Simulation summary

orthorhombic ordered In0.5Al0.5P0.25Sb0.25As0.5 (space group Cmm2, no. 35) by PBEsol => enthalpy of formation -0.23 eV atom⁻¹
trigonal K3Si2C12 (0001) surface (space group P-3m1, no. 164) by r2SCAN (remark: perhaps lowered by a distortion) => surface energy σ 0.21 J m⁻²
monoclinic lithium scandium bromide (Li3ScBr6) (space group C2, no. 5) by HSE06 => computed direct band gap 4.55 eV, computed electronic band gap Eg with SOC included 4.34 eV
In12GaSn3 (space group P4/mmm) by r2SCAN => zz component of the Ga electric-field-gradient tensor in its principal axis system 1.72 ×10²¹ V/m², asymmetry parameter of the electric field gradient at Ga 0.00, magnitude of the Ga quadrupole coupling constant 7.12 MHz, maximum gallium nuclear quadrupole resonance (NQR) frequency 3.56 MHz
PtCo5Al6 (space group Cmmm), at 2 GPa by PBEsol+DMFT => computed bandgap energy 0.00 eV
orthorhombic CoMn2O6 (space group Cmce, no. 64) by r²SCAN+U+rVV10 => electron effective mass along a 1.3 m_0, electron m* (∥ c) 1.5 m_0, effective mass of electrons along the crystallographic b axis 1.6 m_0
triclinic C14H13BrF4N2O (space group P-1, no. 2) by r²SCAN+rVV10 => N 2p PDOS per atom integrated over occupied states 3.5, VBM-referenced center of mass of the occupied N 2p partial DOS -4.12 eV, Br 4p PDOS per atom integrated over occupied states 4.9, VBM-referenced center of mass of the occupied Br 4p partial DOS -2.54 eV, F 2p PDOS per atom integrated over occupied states 5.2, VBM-referenced center of mass of the occupied F 2p partial DOS -6.40 eV
Gd3Mg3TlIn2 (space group P-62m) by r2SCAN => net magnetic moment μ 0.00 μ_B/atom
cubic Hf2MoPd (space group Fm-3m, no. 225) by r2SCAN => modulus of elasticity in shear 77.0 GPa, elastic modulus 201 GPa, Poisson ratio (ν) 0.30, mass per unit volume 13 g/cm3, B 171 GPa, universal anisotropy index (5G_V/GR + KV/KR − 6) 0.06
trigonal Nb2MoSe4Te2 (space group P3m1, no. 156), -0.5% uniaxial strain along [1-100] by OFR2 => computed bandgap energy 0.00 eV
rhombohedral RbTl2Rh3F12 (space group R-3m, no. 166) by r2SCAN => electron DOS mass mde 7.1 m_0, effective density of states for electrons at T = 300 K 4.8e+20 cm⁻³, energy separation to the next conduction band 0.00 eV, hole eff. mass 7.7 m_0, hole DOS mass mdh 8.5 m_0, effective valence band density of states (300 K) 6.2e+20 cm⁻³
trigonal ordered Ga0.5Al0.5P0.5Sb0.5 (space group P3m1, no. 156), neutral aluminum vacancy defect (next to 1 P and 3 Sb), 48-atom cell, from the pure elements by TM (remark: doubtful: it includes the strain energy of another functional's geometry) => formation energy E_f 1.82 eV